| Crystal | Symmetry | System | Theory | Remark | Result |
|---|---|---|---|---|---|
| InGaZnO4 | P2/m | pair made of a gallium antisite on the zinc site and an indium-site vacancy, ordered alloy | DFT (r2SCAN) | Ga_Zn–v_In can rearrange into a lower defect | pairing energy for (Ga_Zn-V_In)^- formed from Ga_Zn^+ + V_In^2- (positive if bound) 0.71 eV; pairing energy for (Ga_Zn-V_In)^2- formed from Ga_Zn^+ + V_In^3- (positive if bound) 0.97 eV |
| monoclinic HfO2 | P21/c | C on O's site next to S on O's site | DFT (r2SCAN) | a level of C_O–S_O may be missing | pairing energy for (C_O-S_O)^2+ formed from C_O^2+ + S_O^0 (positive if bound) 1.79 eV; pairing energy for (C_O-S_O)^+ formed from C_O^+ + S_O^0 (positive if bound) 2.09 eV; pairing energy for (C_O-S_O)^0 formed from C_O^0 + S_O^0 (positive if bound) 2.02 eV; pairing energy for (C_O-S_O)^2- formed from C_O^2- + S_O^0 (positive if bound) 0.23 eV |
| sapphire (Al2O3) | - | pair made of calcium replacing aluminum and fluorine replacing oxygen | DFT (r2SCAN) | - | pairing energy for (Ca_Al-F_O)^2+ formed from Ca_Al^+ + F_O^+ (positive if bound) 0.24 eV; pairing energy for (Ca_Al-F_O)^+ formed from Ca_Al^0 + F_O^+ (positive if bound) 0.59 eV; pairing energy for (Ca_Al-F_O)^0 formed from Ca_Al^- + F_O^+ (positive if bound) 0.92 eV; pairing energy for (Ca_Al-F_O)^2- formed from Ca_Al^- + F_O^- (positive if bound) 0.71 eV |
| 4H-SiC | P63mc | P on C's site next to P on C's site | hybrid DFT (HSE06) | - | pairing energy for EF at the VBM (positive if bound) -0.47 eV; pairing energy for EF at midgap (positive if bound) -0.47 eV; pairing energy for EF at the CBM (positive if bound) -0.47 eV; pairing energy for neutral defects (positive if bound) -0.47 eV |
| alpha-quartz SiO2 | P3221 | Al on Si's site next to interstitial K | hybrid DFT (HSE06) | the host may rearrange around Al_Si–K_i(-2); some electrons of Al_Si–K_i(-2) may be the host's own; the host may rearrange around K_i(-1) | pairing energy for (Al_Si-K_i)^2- formed from Al_Si^- + K_i^- (positive if bound) 0.01 eV |
| c-In2O3 | - | pair made of titanium replacing indium and an indium-site vacancy | DFT (r2SCAN) | - | pairing energy for (Ti_In-V_In)^2- formed from Ti_In^+ + V_In^3- (positive if bound) 1.56 eV |